DFT-r2SCAN gives NbTe3 (Cmcm) a root mean square Fermi speed of 0.48 ×10⁶ m/s, a coupling weighted logarithmic mean phonon energy of 11 meV, a coupling weighted root mean square phonon energy of 14 meV, a lambda times mean square phonon energy of 100 meV², a phonon energy below which half of lambda lies of 11 meV and a highest phonon energy of 28 meV.

PBEsol + SOC gives Y2Au (Pnma) a root mean square Fermi speed of 0.23 ×10⁶ m/s, a coupling weighted logarithmic mean phonon energy of 10 meV, a coupling weighted root mean square phonon energy of 13 meV, a lambda times mean square phonon energy of 72 meV², a phonon energy below which half of lambda lies of 11 meV and a highest phonon energy of 22 meV.

DFT-r2SCAN gives Hf2Zn (I4/mmm) a root mean square Fermi speed of 0.46 ×10⁶ m/s, a coupling weighted logarithmic mean phonon energy of 12 meV, a coupling weighted root mean square phonon energy of 14 meV, a lambda times mean square phonon energy of 89 meV², a phonon energy below which half of lambda lies of 12 meV and a highest phonon energy of 22 meV.

PBEsol + SOC predicts that Zr6AuIn (Pm-3) has a root mean square Fermi speed of 0.32 ×10⁶ m/s, a coupling weighted logarithmic mean phonon energy of 15 meV, a coupling weighted root mean square phonon energy of 17 meV, a lambda times mean square phonon energy of 120 meV², a phonon energy below which half of lambda lies of 16 meV and a highest phonon energy of 31 meV.